DFT results

crystal  symmetry  system  theory  remark  result
Sn₃WO₆  C2/c  -  HSE06  -  magnetic moment 0.00 Bohr magnetons per atom
HfTiO4  P-1  interstitial Cu  the study of a defect (r²SCAN, against HSE06's band edges)  -  defect formation enthalpy at mid-gap EF under the growth conditions most favourable to the defect 1.80 eV; ΔEf of the interstitial (EF at mid-gap, μ of the pure element) 1.80 eV
C₁₅H₁₀Cl₂O  P1̄  vacancy on the H sublattice (VH), 2i Wyckoff site with reduced coordinates (0.39, 0.85, 0.26)  r²SCAN+rVV10 with HSE06 band edges  further charges may be stable  number of unpaired electrons per defect of charge +1 0.00; number of unpaired electrons per defect of charge 0 1
K2In2Sb2O  C2/m  -  r²SCAN+rVV10  -  calculated lowest direct energy gap with spin–orbit effects 0.85 eV